First-principles data

When Er2ReB6 (Pbam) is calculated with r²SCAN, the Drude plasma energy ħΩ_p is 2.37 eV, the r.m.s. Fermi speed is 3.56 ×10⁵ m/s, the figure of merit ρ0λ is 34.2 ×10⁻¹⁶ Ω m², the ħω_p,min is 1.31 eV, the ωp,max is 3.42 eV and the product of bulk resistivity and mean free path (ρ0λ) along the optimal axis is 16.5 ×10⁻¹⁶ Ω m².
When La6MgSc2 (C2/m, No. 12) is calculated with r²SCAN, the Drude plasma energy ħΩ_p is 2.13 eV, the r.m.s. Fermi speed is 2.10 ×10⁵ m/s, the figure of merit ρ0λ is 24.5 ×10⁻¹⁶ Ω m², the ħω_p,min is 1.59 eV, the ωp,max is 2.81 eV and the product of bulk resistivity and mean free path (ρ0λ) along the optimal axis is 14.6 ×10⁻¹⁶ Ω m².
When Hf2CoZn (P4/mmm) is calculated with r²SCAN, the Drude plasma energy ħΩ_p is 2.46 eV, the r.m.s. Fermi speed is 2.18 ×10⁵ m/s, the figure of merit ρ0λ is 21.0 ×10⁻¹⁶ Ω m², the ħω_p,min is 1.83 eV, the ωp,max is 2.72 eV and the product of bulk resistivity and mean free path (ρ0λ) along the optimal axis is 18.5 ×10⁻¹⁶ Ω m².
When B2NpPt6 (P6/mmm, No. 191) is calculated with r²SCAN, the Drude plasma energy ħΩ_p is 4.49 eV, the r.m.s. Fermi speed is 6.05 ×10⁵ m/s, the figure of merit ρ0λ is 15.6 ×10⁻¹⁶ Ω m², the ħω_p,min is 4.28 eV, the ωp,max is 4.59 eV and the product of bulk resistivity and mean free path (ρ0λ) along the optimal axis is 14.9 ×10⁻¹⁶ Ω m².
When LaNiPdSbSn (P4/nmm, No. 129) is calculated with r²SCAN, the Drude plasma energy ħΩ_p is 4.34 eV, the r.m.s. Fermi speed is 6.22 ×10⁵ m/s, the figure of merit ρ0λ is 17.0 ×10⁻¹⁶ Ω m², the ħω_p,min is 3.83 eV, the ωp,max is 4.58 eV and the product of bulk resistivity and mean free path (ρ0λ) along the optimal axis is 15.0 ×10⁻¹⁶ Ω m².
When BaCuGa2Zn (I-4m2, No. 119) is calculated with r²SCAN, the Drude plasma energy ħΩ_p is 4.71 eV, the r.m.s. Fermi speed is 5.47 ×10⁵ m/s, the figure of merit ρ0λ is 14.3 ×10⁻¹⁶ Ω m², the ħω_p,min is 4.67 eV, the ωp,max is 4.78 eV and the product of bulk resistivity and mean free path (ρ0λ) along the optimal axis is 13.3 ×10⁻¹⁶ Ω m².
When Au6Cu2Pt (C2/m, No. 12) is calculated with r²SCAN, the Drude plasma energy ħΩ_p is 6.93 eV, the r.m.s. Fermi speed is 9.75 ×10⁵ m/s, the figure of merit ρ0λ is 10.3 ×10⁻¹⁶ Ω m², the ħω_p,min is 6.57 eV, the ωp,max is 7.26 eV and the product of bulk resistivity and mean free path (ρ0λ) along the optimal axis is 9.56 ×10⁻¹⁶ Ω m².
We ran r²SCAN on Au4Mg3Zn4 (Immm, No. 71) and found that its Drude plasma energy ħΩ_p is 6.24 eV, its r.m.s. Fermi speed is 9.12 ×10⁵ m/s, its figure of merit ρ0λ is 12.5 ×10⁻¹⁶ Ω m², its ħω_p,min is 5.72 eV, its ωp,max is 6.78 eV and its product of bulk resistivity and mean free path (ρ0λ) along the optimal axis is 11.9 ×10⁻¹⁶ Ω m².
We ran r²SCAN on AlB6V2 (P6/mmm, No. 191) and found that its Drude plasma energy ħΩ_p is 3.45 eV, its r.m.s. Fermi speed is 3.95 ×10⁵ m/s, its figure of merit ρ0λ is 17.5 ×10⁻¹⁶ Ω m², its ħω_p,min is 3.21 eV, its ωp,max is 3.57 eV and its product of bulk resistivity and mean free path (ρ0λ) along the optimal axis is 17.3 ×10⁻¹⁶ Ω m².
We ran r²SCAN on Co3Fe5 (C2, No. 5) and found that its Drude plasma energy ħΩ_p is 6.41 eV, its r.m.s. Fermi speed is 7.19 ×10⁵ m/s, its figure of merit ρ0λ is 10.3 ×10⁻¹⁶ Ω m², its ħω_p,min is 6.20 eV, its ωp,max is 6.65 eV and its product of bulk resistivity and mean free path (ρ0λ) along the optimal axis is 9.43 ×10⁻¹⁶ Ω m².
We ran r²SCAN on ErAu4 (I4/m) and found that its Drude plasma energy ħΩ_p is 4.98 eV, its r.m.s. Fermi speed is 7.82 ×10⁵ m/s, its figure of merit ρ0λ is 17.1 ×10⁻¹⁶ Ω m², its ħω_p,min is 4.94 eV, its ωp,max is 5.00 eV and its product of bulk resistivity and mean free path (ρ0λ) along the optimal axis is 16.3 ×10⁻¹⁶ Ω m².
We ran r²SCAN on InRh2Ti (I4/mmm, No. 139) and found that its Drude plasma energy ħΩ_p is 4.29 eV, its r.m.s. Fermi speed is 5.88 ×10⁵ m/s, its figure of merit ρ0λ is 15.9 ×10⁻¹⁶ Ω m², its ħω_p,min is 1.58 eV, its ωp,max is 7.08 eV and its product of bulk resistivity and mean free path (ρ0λ) along the optimal axis is 5.95 ×10⁻¹⁶ Ω m².
We ran r²SCAN on GaIr4La2P3 (P-4m2, No. 115) and found that its Drude plasma energy ħΩ_p is 3.39 eV, its r.m.s. Fermi speed is 3.72 ×10⁵ m/s, its figure of merit ρ0λ is 17.1 ×10⁻¹⁶ Ω m², its ħω_p,min is 2.16 eV, its ωp,max is 3.86 eV and its product of bulk resistivity and mean free path (ρ0λ) along the optimal axis is 13.4 ×10⁻¹⁶ Ω m².
When BaSrPtAg (F-43m) is calculated with r²SCAN, the Drude plasma energy ħΩ_p is 4.24 eV, the r.m.s. Fermi speed is 5.85 ×10⁵ m/s and the figure of merit ρ0λ is 17.0 ×10⁻¹⁶ Ω m².
When GaSnSr (P-6m2, No. 187) is calculated with r²SCAN, the Drude plasma energy ħΩ_p is 4.53 eV, the r.m.s. Fermi speed is 7.88 ×10⁵ m/s, the figure of merit ρ0λ is 19.7 ×10⁻¹⁶ Ω m², the ħω_p,min is 3.10 eV, the ωp,max is 5.10 eV and the product of bulk resistivity and mean free path (ρ0λ) along the optimal axis is 16.1 ×10⁻¹⁶ Ω m².
We ran r²SCAN on Sc2Zr4In3C3 (C2/c) and found that its Drude plasma energy ħΩ_p is 3.53 eV, its r.m.s. Fermi speed is 4.34 ×10⁵ m/s, its figure of merit ρ0λ is 18.7 ×10⁻¹⁶ Ω m², its ħω_p,min is 1.41 eV, its ωp,max is 4.23 eV and its product of bulk resistivity and mean free path (ρ0λ) along the optimal axis is 13.4 ×10⁻¹⁶ Ω m².